First-principles data

We ran r2SCAN+rVV10 on CuPtS2 (P2/m) and found that its unit cell volume is 139.7 Å³ and its number of atoms in the cell is 8.
When W6Ag (R-3) is calculated with r2SCAN+rVV10, the unit cell volume (hexagonal axes) is 333.7 Å³, the number of atoms in the cell is 21 and the volume per atom is 15.89 Å³.
When Ti2O (P4_2/mnm) is calculated with SevenNet-l3i5 (machine-learned potential), the unit cell volume is 74.01 Å³ and the number of formula units Z is 2.
We ran r²SCAN on Ba2YO4 (I4/mmm) and found that its unit cell volume is 257.5 Å³ and its number of formula units Z is 2.
We ran PET-OMat-S (machine-learned potential) on Ca3Au6Si2Ge4 (Fmm2) and found that its unit cell volume is 1237 Å³ and its number of atoms in the cell is 60.
We ran r2SCAN+rVV10 on Ba5YO6 (C2/m) and found that its unit cell volume is 463.2 Å³, its number of atoms in the cell is 24 and its volume per atom is 19.30 Å³.
We ran r²SCAN on YInN2 (Pmn2_1) and found that its unit cell volume is 1214 Å³ and its number of atoms in the cell is 80.
We ran MEAM (force field) on MnCoNi2 (Pmm2) and found that its unit cell volume is 135.2 Å³ and its number of atoms in the cell is 12.
When Al5P2As2Sb (Imm2) is calculated with PET-OMAD-S (machine-learned potential), the unit cell volume is 459.4 Å³, the number of formula units Z is 2 and the volume per atom is 22.97 Å³.
When WNi2 (I4/mmm) is calculated with MS-PBEl, the unit cell volume is 72.77 Å³ and the number of atoms in the cell is 6.
When MnGeN2 (Pna2_1) is calculated with PBEsol, the unit cell volume is 183.7 Å³ and the number of formula units Z is 4.
When U2POTe2 (I4/mmm) is calculated with r2SCAN+rVV10, the unit cell volume (24 atoms) is 535.9 Å³ and the volume per atom is 22.33 Å³.
When CaAuZn2Ga (I4mm) is calculated with PET-OMat-S (machine-learned potential), the unit cell volume (Z = 2) is 202.1 Å³ and the volume per atom is 20.21 Å³.
When Cu5RuO4 (P-1) is calculated with r²SCAN, the unit cell volume is 905.6 Å³ and the number of atoms in the cell is 80.
We ran r2SCANh on MgZnBe4N4 (P2/m) and found that its unit cell volume is 75.70 Å³ and its number of formula units Z is 1.
We ran PBE on CaH2 (Fm-3m) and found that its unit cell volume (12 atoms) is 159.7 Å³ and its volume per atom is 13.31 Å³.